First-principles data

* Bi23RuO37 in P1, No. 1: DFT-r2SCAN magnetic moment 0.00 μB per formula unit
* SnWO4 in Pnna: HSEsol magnetic moment 0.00 μB per formula unit